At the DFT-r2SCAN level, tetragonal Ag1 In3 Sc12 [P4/mmm] shows a unit cell volume (16 atoms) of 365.3 Å³.